Calculated properties

| formula | symmetry | case | lab value | functional | remark | result |
|---|---|---|---|---|---|---|
| AuSr2As | Amm2 | - | - | r2SCAN+rVV10 | - | closest Au–As contact distance 3.00 Å; closest Sr–As contact distance 3.19 Å; closest Sr–Au contact distance 3.19 Å |
| HgCdS2 | I-42d | - | - | r2SCAN+rVV10 | - | energy above hull (E_hull) 26 meV atom⁻¹; cohesive energy per atom 2.54 eV/atom; crystallographic density D_x 6.19 g/cm³; E_form (SOC) -0.493 eV/atom |
| AlCu2Li | P63/mmc | - | - | r²SCAN | - | crystallographic density D_x 4.86 g/cm³; energy relative to competing phases 112 meV atom⁻¹; cohesive energy per atom 3.34 eV/atom; total density of states (TDOS) at E_F 0.36 per eV per atom |
| NiMn2O4 (nickel manganite) | Imma | 600 K | - | r2SCAN+U | - | heat-carrier mean free path (median) 33 nm; median velocity of the phonons responsible for heat conduction 3.5 km s⁻¹; median relaxation time of heat-carrying phonons 8.4 ps |
| β-Si3N4 | P63/m | Ge on Si's site next to a vacancy of N | - | PBE0 | - | E(+3/+1) - E_VBM 0.54 eV; E(+1/0) - E_VBM 3.09 eV; E(0/-1) - E_VBM 3.35 eV; E(-1/-2) - E_VBM 5.14 eV; E(-2/-3) - E_VBM 5.16 eV |
| SbAlTe3 | P21/m | (010) surface plane, 6.1 Å thick film | - | LDA | - | surface ionization potential (IP) 5.5 eV |
| B3 beryllium sulfide | - | bromine replacing sulfur, with 6.25% bromine | - | r²SCAN | doubtful | net spin magnetisation per cell 0.111 Bohr magnetons; largest on-site spin moment 0.003 Bohr magnetons |
| AlB2-type VB2 | P6/mmm | at 300 K | - | r²SCAN | - | frequency at which the normalised accumulated lattice thermal conductivity reaches 50% 151 cm-1; frequency at which the normalised accumulated lattice thermal conductivity reaches 90% 270 cm-1 |
| kiddcreekite (WSnCu6S8) | - | - | - | HSE06+SOC | - | intrinsic S at T = 900 K (DOS scattering model) -867 μV K⁻¹ |
| Al4Ga2La | Cmmm | - | - | HSE06 | - | lowest zone-center optical phonon frequency (negative if imaginary) 79.81 cm-1 |
| Zn6Au5Mg | Immm | - | - | r²SCAN | - | R(450 nm) 69 %; R(550 nm) 73 %; R(633 nm) 76 %; R(650 nm) 76 % |
| Ga2CuTi3 | Cmmm | (131) surface plane | - | r²SCAN | - | surface energy σ 1.7 J m⁻² |
| 2H-CuYO2 | P63/mmc | - | - | r²SCAN | - | static dielectric constant 10 |
| Mo6CuSe6 | C2/m | - | - | r2SCAN+rVV10 | - | R(450 nm) 45 %; R(550 nm) 43 %; R(633 nm) 41 %; R(650 nm) 41 % |
| Cr8Fe2NiCuS16 | R3m | - | - | r²SCAN | - | effective mass of conduction electrons within the a–b plane 3.7 m0; c-axis electron effective mass 4.6 m0 |
| U3Rb4Se10 | I4/mmm | - | - | r2SCAN+rVV10 | - | magnitude of the U spin magnetic moment with spin-orbit coupling 1.14 Bohr magnetons |
| KCsSiSe3 | C2/m | - | - | r2SCAN+rVV10 | - | cell volume per atom 33 A^3/atom |
| Rh4FeSi2 | R-3m | - | - | r²SCAN | - | B_0 227 GPa |
| CaMgSi (calcium magnesium silicide) | Pnma | - | - | r²SCAN | - | C11 116 GPa; C12 19.3 GPa; C13 21.3 GPa; C22 120 GPa; C23 36.4 GPa; C33 92.5 GPa |
| chalcopyrite zinc silicon nitride | - | pressure: 1.5 GPa | - | r²SCAN | - | orientation-averaged phonon thermal conductivity at room temperature 57.04 W/mK; lattice thermal conductivity perpendicular to the c axis at room temperature 55.70 W/mK; phonon thermal conductivity along the c-axis at room temperature 59.72 W/mK; isotropic average of the lattice thermal conductivity tensor at room temperature in the absence of isotopic disorder 60.08 W/mK |
| ReLiO2F4 | P-421m | - | - | r2SCAN+rVV10 | - | cell volume per atom 12 A^3/atom |
| MgZn3Te4 | I-42m | - | - | a thermal average over PBEsol's bands (fitted to HSE06's, with spin-orbit coupling) | - | HSE06 conductivity effective mass of electrons 0.145 m0 |
| SnCrSrBaO6 | F-43m | - | - | HSE06 | - | magnitude of the largest Cr magnetic moment within atomic spheres 1.70 Bohr magnetons |
| TlSe (thallium monoselenide) | Fm-3m | - | TlSe (I4/mcm): formation enthalpy -61.3 kJ/mol (298 K) | r2SCAN+rVV10 | - | enthalpy of formation -0.3 eV/atom |
| GaPt4La2Si3 | P-4m2 | - | - | r²SCAN | - | B_0 148 GPa |
| Li2SiTe3 | Cmc21 | - | - | HSE06 | - | computed E_g 2.0 eV |
| PuAg2NaCl6 | R-3 | - | - | r2SCAN+rVV10 | - | energy above hull (E_hull) 46 meV atom⁻¹; cohesive energy per atom 3.56 eV/atom; crystallographic density D_x 4.49 g/cm³; E_form (SOC) -1.644 eV/atom |
| Ni2ScSi2 | I4/mmm | (101) surface plane, terminated by a half-occupied layer of Sc, with Ni beneath | - | r²SCAN | - | direction-averaged surface stress (tensile positive) 0.4 N/m |
| CoFeB | Pmma | - | - | r²SCAN | - | magnetisation μ_0M 1.71 T; spin polarisation P(E_F) -64 % |
| CsYSe2 | R-3m | - | - | HSE06 | - | computed E_g 2.6 eV |
| SnNi2Dy6 | Immm | - | - | r²SCAN | - | enthalpy of formation -0.4 eV/atom |
| K2Cu5(OH)4Cl8·2H2O | Pc | - | - | r2SCAN shifted to the HSE06 gap | - | absorption threshold for vertical transitions at α = 1 μm⁻¹ 3.12 eV; computed absorption edge offset above E_g 0.14 eV; absorption threshold for vertical transitions at α = 10 μm⁻¹ 3.22 eV; direct absorption coefficient at 589 nm 0.00 per μm; theoretical maximum power conversion efficiency of a 0.5 μm thick solar cell from direct absorption 3.3 % |